{"compound": "Sc4CP", "space_group": "C2/c", "method": "DFT (r2SCAN)", "ρλ along the worst axis [×10⁻¹⁶ Ω m²]": 60.8, "transport spin polarization [%]": 32}
{"compound": "SrPd4P2", "space_group": "Cmmm", "method": "DFT (r2SCAN)", "ρλ along the worst axis [×10⁻¹⁶ Ω m²]": 19.1}